Calculated properties

| Compound | Space group | Functional | Result |
|---|---|---|---|
| zinc-blende ZnS | F-43m | DFT-PBEsol | volume of the conventional unit cell (8 atoms) 153.8 Å³; volume per atom 19.23 Å³ |
| Hf2HgN | P63/mmc | DFT (r2SCAN) | volume of the conventional unit cell 132.5 Å³; number of formula units Z 2 |
| Rb2FCl | R-3m | DFT-PBEsol | volume of the conventional unit cell (hexagonal axes) 334.3 Å³; number of atoms in the cell 12 |
| BaCaO2 | P4/mmm | DFT (r2SCAN) | volume of the conventional unit cell 72.16 Å³; number of formula units Z 1 |
| Ni5AlSe2 | I4/mmm | r2SCAN+rVV10 | volume of the conventional unit cell (16 atoms) 229.5 Å³ |
| Li4HgTeO6 | C2 | DFT (r2SCAN) | volume of the conventional unit cell (Z = 2) 249.1 Å³ |
| B3P2N | Imm2 | DFT-PBEsol | volume of the conventional unit cell 114.2 Å³; number of formula units Z 2 |
| CsRaBiThO6 | P4/nmm | DFT (r2SCAN) | volume of the conventional unit cell 346.4 Å³; number of atoms in the cell 20; volume per atom 17.32 Å³ |